r2SCAN gives FeNd2BaS5 [I4/mcm, tetragonal] a TMF (4f moments excluded) of 310 K, a θCW without 4f moments of 310 K and a total magnon bandwidth W_mag of 80 meV.